Computed values

formula & symmetry & system & functional & remark & result \\
\hline
Ga2TeSeS & Cc & at 300 K & r2SCAN+rVV10 & - & 3rd-order/2nd-order force ratio in percent for thermal displacements with classical statistics 18; percentage contribution of four-phonon processes to the scattering of heat-carrying phonons 13; tunnelling contribution as a percentage of thermal conductivity 1 \\
TlBO2 & P41 & (100) surface & r2SCAN+rVV10 & - & surface ionization energy 5.91 eV \\
orthorhombic calcium hafnate & - & - & DFT-r2SCAN & - & clamped-ion permittivity ε∞ computed with the r2SCAN functional 4.09 \\
melt-quenched amorphous Zn₀.₅₅In₀.₃₇Sn₀.₀₈Ox & - & - & r2SCAN with HSE06's shift & a learned potential made the glass & index of refraction (n) for 633 nm light 2.134 \\
VF5 & Pnma & - & r2SCAN+rVV10 & - & energy above the ground-state hull 0.0 meV/atom; E_coh 4.51 eV/atom; crystal density 3.12 g/cm3 \\
Mg2Zn5O7 & C2/m & Ag substituting for Zn (site 1 of 3), 1 in 15 & WC & - & net spin magnetisation per cell 1 Bohr magnetons; highest spin moment of any atom 0.366 Bohr magnetons \\
In(101)/MoSi₂(001) stack & - & - & r2SCAN+rVV10 & - & interfacial work of separation 1.69 J/m²; adhesion work (no more than twice the surface energy of the metal) 1.03 J/m²; Young's contact angle 0 °; film–substrate separation 2.32 angstrom \\
4H-SiC & P63mc & Mg on Si's site next to N on C's site & DFT-HSE06 & - & binding energy of the complex (energy released on pairing) for Fermi energy at the valence band edge 0.86 eV; binding energy of the complex (energy released on pairing) for Fermi energy at mid-gap 2.04 eV; binding energy of the complex (energy released on pairing) for Fermi energy at the conduction band edge 2.04 eV; binding energy of the complex (energy released on pairing) for neutral pair from neutral constituents 4.03 eV \\
lanthanum oxybromide (LaOBr) & - & thin (101)-oriented layer, thickness ≈ 14 Å, Y substituted for the outermost La & DFT-HSE06 & - & ionization energy 5.63 eV \\
trigonal HfS₂(0001) grown on cubic CuI(110) & - & - & r2SCAN+rVV10 with HSE06 band edges & - & barrier height for holes going from HfS₂ to CuI -0.743 eV; barrier height for electrons going from CuI to HfS₂ -1.45 eV \\
hexagonal zirconium monophosphide & P6₃/mmc, no. 194 & isolated As impurity & DFT-r2SCAN & it replaces P & solution energy at the solubility limit 0.04 eV; solute relaxation volume 3.0 Å³ per solute atom \\
MgV2O2(PO4)2 & P1 & - & r2SCAN+U & - & energy above the ground-state hull 33 meV/atom; crystal density 3.40 g/cm3 \\
infinite-layer SrCuO2 & P4/mmm & +0.75% uniaxial strain along [100] & DFT-r2SCAN & - & min. optical phonon freq. at Γ (imag. as negative) 153.3 cm-1 \\
MgHgSi2As4 & I-4 & (001) surface, ending in half a plane of As over HgSi, from the bulk band edges & DFT-HSE06 & - & surface ionization energy 5.56 eV \\
HfCr6P4 & P-6m2 & As substituting for P (6-fold site), 1 in 12 & PBEsol+DMFT & - & largest local d moment surviving at long times in the paramagnet 1.364 Bohr magnetons; largest instantaneous d-shell moment m_inst 2.375 Bohr magnetons \\
Sc₅RhIn₄ & P4/mmm, no. 123 & - & DFT-r2SCAN & - & scandium 3d density of states at the Fermi energy per eV per scandium atom 0.70; rhodium 4d density of states at the Fermi energy per eV per rhodium atom 0.51; indium 5s density of states at the Fermi energy per eV per indium atom 0.019; indium 5p density of states at the Fermi energy per eV per indium atom 0.19 \\
Bi₂CdO₂Se₂ & P4₂/nmc, no. 137 & - & r2SCAN+rVV10 & - & crystal density 8.30 g/cm3; energy above the convex hull of competing phases 16 meV/atom; E_coh 3.49 eV/atom \\
Fr₂LiLaI₆ & Fm3̄m, no. 225 & - & r2SCAN+rVV10 & - & energy separation ΔE to the next valence band 0.00 eV \\
Ba₃In₂WO₉ & P3̄m1, no. 164 & - & DFT-r2SCAN & - & stiffness matrix element C11 243 GPa; stiffness matrix element C12 92.0 GPa; stiffness matrix element C13 89.1 GPa; stiffness matrix element C33 256 GPa; stiffness matrix element C44 74.5 GPa; stiffness matrix element C14 2.7 GPa \\
Ba₂YbSbO₆ & Fm3̄m, no. 225 & - & DFT-r2SCAN & - & B/G 1.70; longitudinal wave velocity 5.92 km/s; transverse elastic wave velocity vt 3.40 km/s; average sound velocity 3.77 km/s; θ_Debye 458 K; minimum lattice thermal conductivity κ_min 1.2 W/mK \\
KIn2Se2 & R-3m & - & r2SCAN+rVV10 & - & net magnetic moment μ 0.00 Bohr magnetons per atom \\
Ag₂CdPbO₄ & P2/m, no. 10 & at the lattice parameters of Na₂CdPbO₄ & WC & - & DOS near EF (about ±0.2 eV) 0.318 states/eV per atom \\
M'-type lutetium tantalate & - & N incorporated on the O sublattice (N(O)), 4g (0.27, 0.43, -0.0) & DFT-HSE06 & further charges may be stable & transition level ε(+3/+2) measured from the VBM 1.70 eV; transition level ε(+3/+2) measured down from the CBM 4.05 eV; transition level ε(+2/-1) measured from the VBM 1.92 eV; transition level ε(+2/-1) measured down from the CBM 3.83 eV \\
La₆P₅Se & C2/m, no. 12 & - & r2SCAN+rVV10 & - & interband contribution to ε2 at 3 eV 6.4; interband contribution to ε2 at 5 eV 7.3 \\